Computed values

- B1 Hf1 Rh3 (Pm-3m), electrons: r²SCAN + SOC (remark: The undoped crystal's own electrons and holes change the coefficient by 10 μV/K or more up to 10¹⁹ per cm³ at 300 K, up to 10²⁰ at 600 K and up to 10²⁰ at 900 K, and the second set's often at heavier doping and lower temperature too. Those values hang on the gap, and on giving electrons and holes the same relaxation time. r2SCAN usually makes a gap too narrow. HSE06 gives these bands a gap of 0.11 eV) maximum PF/τ at 300 K 3.5 ×10¹⁰ W/(m K² s), maximum PF/τ at 600 K 12 ×10¹⁰ W/(m K² s), maximum PF/τ at 900 K 22 ×10¹⁰ W/(m K² s)
- cubic Sr2ZnMoO6, holes: HSE06 + SOC maximum PF/τ at 300 K 70 ×10¹⁰ W/(m K² s), maximum PF/τ at 600 K 120 ×10¹⁰ W/(m K² s), maximum PF/τ at 900 K 150 ×10¹⁰ W/(m K² s)
- BaSr2MgSi2O8 (P-3m1), electrons: HSE06 + SOC maximum PF/τ at 300 K 2.7 ×10¹⁰ W/(m K² s), maximum PF/τ at 600 K 7.4 ×10¹⁰ W/(m K² s), maximum PF/τ at 900 K 15 ×10¹⁰ W/(m K² s)
- Ge1 Pd1 Zr1 (Pnma), holes: r²SCAN + SOC (remark: The undoped crystal's own electrons and holes change the coefficient by 10 μV/K or more up to 10²⁰ per cm³ at 300 K, up to 10²¹ at 600 K and up to 10²¹ at 900 K, and the second set's often at heavier doping and lower temperature too. Those values, of which some even have their sign reversed, hang on the overlap, and on giving electrons and holes the same relaxation time. HSE06 gives these bands no gap) maximum PF/τ at 300 K 11 ×10¹⁰ W/(m K² s), maximum PF/τ at 600 K 19 ×10¹⁰ W/(m K² s), maximum PF/τ at 900 K 15 ×10¹⁰ W/(m K² s)
- Bi1 Ca1 O6 Sb1 (P-31c), electrons: r²SCAN + SOC maximum PF/τ at 300 K 2.8 ×10¹⁰ W/(m K² s), maximum PF/τ at 600 K 7.6 ×10¹⁰ W/(m K² s), maximum PF/τ at 900 K 13 ×10¹⁰ W/(m K² s)
- Ag1 Al1 Ge2 O6 (C2/c), electrons: r²SCAN + SOC maximum PF/τ at 300 K 2.7 ×10¹⁰ W/(m K² s), maximum PF/τ at 600 K 7.4 ×10¹⁰ W/(m K² s), maximum PF/τ at 900 K 13 ×10¹⁰ W/(m K² s)
- As2 Ba1 Ca1 Mg1 (Cmc2_1), electrons: HSE06 + SOC maximum PF/τ at 300 K 4.0 ×10¹⁰ W/(m K² s), maximum PF/τ at 600 K 13 ×10¹⁰ W/(m K² s), maximum PF/τ at 900 K 27 ×10¹⁰ W/(m K² s)
- In1 Ir1 Se3 (R-3), holes: r²SCAN + SOC (remark: The undoped crystal's own electrons and holes change the coefficient by 10 μV/K or more up to 10¹⁸ per cm³ at 300 K, up to 10²⁰ at 600 K and up to 10²⁰ at 900 K, and the second set's often at heavier doping and lower temperature too. Those values, of which some even have their sign reversed, hang on the gap, and on giving electrons and holes the same relaxation time. r2SCAN usually makes a gap too narrow. HSE06 gives these bands a gap of 0.73 eV) maximum PF/τ at 300 K 28 ×10¹⁰ W/(m K² s), maximum PF/τ at 600 K 37 ×10¹⁰ W/(m K² s), maximum PF/τ at 900 K 36 ×10¹⁰ W/(m K² s)